Simulation summary

tetragonal ordered Ga0.5Al0.5P (space group #115) (+2.4% biaxial strain in the (110) plane) was studied in optB88-vdW, where its electron effective mass equals 0.19 m_e.
Within r2SCAN+rVV10, tetragonal Cs2Tl3Mg2F9 (space group #139) is found to have a density of 6.49 g/cm³, an energy above competing phases of 32 meV/atom and a cohesive energy of 4.17 eV/atom.
monoclinic CsRbO (space group #12) (orbitals: Cs O Rb) was studied in r2SCAN+rVV10, where its exfoliation energy equals 11.0 meV/Å², its share of Cs s at the top of a free layer's filled states equals 1 %, its share of Cs d at the top of a free layer's filled states equals 6 %, its share of O s at the top of a free layer's filled states equals 0.0 %, its share of O p at the top of a free layer's filled states equals 86 % and its share of Rb s at the top of a free layer's filled states equals 0.0 %.
triclinic KBa2In3Br8 (space group #1) was studied in r2SCAN+rVV10, where its energy above competing phases equals 30 meV/atom.
rhombohedral RbYS2 (space group #166) (-1% biaxial strain in the (0001) plane) was studied in HSE06@PBE, where its calculated smallest direct gap equals 3.972 eV.
rhombohedral ZrSiC2 (space group #160) was studied in MACE-MPA-0 (machine-learned potential), where its lowest optical phonon at the zone centre (negative if imaginary) equals 38.55 cm⁻¹.
In2AlPAs2 (space group I-4m2) was studied in PET-OMAD-S (machine-learned potential), where its formation energy equals -0.27 eV/atom.
tetragonal calcium magnesium silicide (CaMgSi) (space group #129) was studied in an independent-particle absorption spectrum (r2SCAN, shifted to G0W0's gap), where its calculated height of the onset of absorption above the band gap equals 0.11 eV.
trigonal Te (space group P3121) was studied in r2SCAN+D4, where its density equals 6.08 g/cm³ and its energy above competing phases equals 0 meV/atom. In the lab, it shows a density of 6.24 g/cm³ (hexagonal-rhombohedral, metallic).
rhombohedral RuRh (space group #166) was studied in DFT-r2SCAN, where its resistivity times mean free path, ρλ (in the basal plane) equals 3.833 10⁻¹⁶ Ω m² and its resistivity times mean free path, ρλ (along c) equals 4.790 10⁻¹⁶ Ω m².
rhombohedral rubidium iodate (RbIO3) (space group #160) was studied in DFT-r2SCAN, where its electronic permittivity by r2SCAN equals 3.31.
Within GFN1-xTB (tight binding), SiGe (space group P-6m2) (-2.4% biaxial strain in the (10-10) plane) is found to have an energy relative to the unstrained cell of 12.69 meV/atom and a mean in-plane stress, positive in tension of -3.694 GPa.
Within DFT-r2SCAN, orthorhombic ScPtGe (space group #62) is found to have a shear modulus of 53 GPa and a Young's modulus of 142 GPa.
tetragonal ThOsBN (space group #129) was studied in DFT-r2SCAN, where its volume equals 13.9 Å³/atom.
B2 ScCu (space group #221) was studied in DFT-PBE, where its density of states within about 0.4 eV of the Fermi level equals 0.794 states/eV per atom.
Within DFT-PBE, trigonal VZr2N3 (space group #164) (remark: doubtful) is found to have a density of states within about 0.2 eV of the Fermi level of 0.503 states/eV per atom.
cubic RuCoSi (space group #216) was studied in vdW-DF-cx, where its calculated band gap equals 0.00 eV.
Within DFT-r2SCAN, Tm2NiPd3Sn2 (space group Pn-3m) is found to have a density of 10.94 g/cm³, an energy above competing phases of 40 meV/atom and a states at Fermi level of 0.47 per eV per atom.
hexagonal GST (space group #164) (-2.4% biaxial strain in the (0001) plane) was studied in DFT (LDA), where its calculated band gap equals 0.23 eV. In experiments on unstrained Ge2Sb2Te5 (hexagonal, P-3m1), the optical gap is 0.5 eV.
trigonal LaTiTaO6 (space group #149) was studied in DFT-PBE, where its formation energy equals -3.18 eV/atom.
Within r2SCAN+rVV10, orthorhombic BaCuScTe3 (space group #63) is found to have a magnetic moment of 0.00 μB/atom.
Within DFT-r2SCAN, orthorhombic Cr2Ti2CN3 (space group #44) is found to have a volume of 9.3 Å³/atom.
rhombohedral Ba3Pb4Te5Se2 (space group #160) was studied in DFT-HSE06, where its calculated least direct gap equals 1.44 eV.
Within r2SCAN+rVV10, stannite copper zinc germanium sulfide (space group #121) is found to have a density of 4.46 g/cm³, an energy above competing phases of -2 meV/atom and a cohesive energy of 3.85 eV/atom. In experiments on it, the density is 4.354 g/cm³ (stannite, 300 K, X-ray).